PdBa3As2 (No. 62) was studied in r2SCAN+rVV10 shifted to the HSE06 gap, where its computed onset above band gap equals 0.11 eV, its onset of direct absorption at 10 per μm equals 1.69 eV, its direct absorption at 589 nm equals 19 per μm and its efficiency of an ideal solar cell 0.5 μm thick by direct absorption equals 23.7 %.
WTa2O6 (No. 136) was studied in r2SCAN+U shifted to the HSE06 gap, where its computed onset above band gap equals 0.54 eV and its efficiency of an ideal solar cell 0.5 μm thick by direct absorption equals 18.0 %.
Ba2PaOsO8 (P-1) was studied in r2SCAN shifted to the HSE06 gap, where its computed onset above band gap equals 0.31 eV, its onset of direct absorption at 10 per μm equals 2.10 eV and its efficiency of an ideal solar cell 0.5 μm thick by direct absorption equals 15.0 %.
LaScTe3 (Pnma) was studied in r2SCAN+rVV10 shifted to the HSE06 gap, where its computed onset above band gap equals 0.18 eV, its onset of direct absorption at 10 per μm equals 2.02 eV, its direct absorption at 589 nm equals 13 per μm and its efficiency of an ideal solar cell 0.5 μm thick by direct absorption equals 27.7 %.
CaSb10O10S6 (C2/c) was studied in r2SCAN shifted to the HSE06 gap, where its computed onset above band gap equals 0.05 eV, its onset of direct absorption at 10 per μm equals 3.16 eV, its direct absorption at 589 nm equals 0.00 per μm and its efficiency of an ideal solar cell 0.5 μm thick by direct absorption equals 11.0 %.
Within r2SCAN+rVV10 shifted to the HSE06 gap, NpCuBr6 (No. 5) is found to have a computed onset above band gap of 0.09 eV, an onset of direct absorption at 10 per μm of 1.78 eV, a direct absorption at 589 nm of 1.0 per μm and an efficiency of an ideal solar cell 0.5 μm thick by direct absorption of 24.9 %.
Within r2SCAN+rVV10 shifted to the HSE06 gap, YDy2Na3Te6 (No. 12) (remark: 4f levels left out) is found to have a computed onset above band gap of 1.09 eV, an onset of direct absorption at 10 per μm of 2.97 eV, a direct absorption at 589 nm of 0.00 per μm and an efficiency of an ideal solar cell 0.5 μm thick by direct absorption of 3.4 %.
CrCuP2Se6 (No. 5) was studied in r2SCAN+rVV10 shifted to the HSE06 gap, where its computed onset above band gap equals 0.21 eV, its onset of direct absorption at 10 per μm equals 1.72 eV, its direct absorption at 589 nm equals 44 per μm and its efficiency of an ideal solar cell 0.5 μm thick by direct absorption equals 25.6 %.
CsAuF3 (C2/m) was studied in r2SCAN shifted to the HSE06 gap, where its computed onset above band gap equals 0.01 eV, its onset of direct absorption at 10 per μm equals 2.14 eV and its efficiency of an ideal solar cell 0.5 μm thick by direct absorption equals 20.4 %.
Within r2SCAN+rVV10 shifted to the HSE06 gap, tvalchrelidzeite (Hg3SbAsS3) is found to have a computed onset above band gap of 0.36 eV, an onset of direct absorption at 10 per μm of 2.66 eV, a direct absorption at 589 nm of 0.17 per μm and an efficiency of an ideal solar cell 0.5 μm thick by direct absorption of 15.0 %.
Within r2SCAN+rVV10 shifted to the HSE06 gap, C6H4PbS2 (No. 14) is found to have a computed onset above band gap of 0.36 eV, an onset of direct absorption at 10 per μm of 3.12 eV, a direct absorption at 589 nm of 0.32 per μm and an efficiency of an ideal solar cell 0.5 μm thick by direct absorption of 15.1 %.
Within r2SCAN+rVV10 shifted to the HSE06 gap, PtNi2Rb2Se4 (No. 69) is found to have a computed onset above band gap of 0.27 eV, an onset of direct absorption at 10 per μm of 2.20 eV, a direct absorption at 589 nm of 4.9 per μm and an efficiency of an ideal solar cell 0.5 μm thick by direct absorption of 19.0 %.
ZrAu2Rb2Se4 (No. 21) was studied in r2SCAN+rVV10 shifted to the HSE06 gap, where its computed onset above band gap equals 0.24 eV, its onset of direct absorption at 10 per μm equals 2.91 eV, its direct absorption at 589 nm equals 1.4 per μm and its efficiency of an ideal solar cell 0.5 μm thick by direct absorption equals 18.9 %.
Within r2SCAN shifted to the HSE06 gap, MnAg2GeS4 (No. 121) is found to have a computed onset above band gap of 0.03 eV, an onset of direct absorption at 10 per μm of 2.94 eV, a direct absorption at 589 nm of 3.1 per μm and an efficiency of an ideal solar cell 0.5 μm thick by direct absorption of 22.8 %.
Within r2SCAN shifted to the HSE06 gap, RhCuCaF6 (No. 102) is found to have a computed onset above band gap of 0.04 eV, an onset of direct absorption at 10 per μm of 1.84 eV, a direct absorption at 589 nm of 57 per μm and an efficiency of an ideal solar cell 0.5 μm thick by direct absorption of 26.6 %.
Within r2SCAN shifted to the HSE06 gap, Ag2CsAsO4 (No. 121) is found to have a computed onset above band gap of 0.79 eV, an onset of direct absorption at 10 per μm of 4.99 eV, a direct absorption at 589 nm of 0.00 per μm and an efficiency of an ideal solar cell 0.5 μm thick by direct absorption of 2.2 %.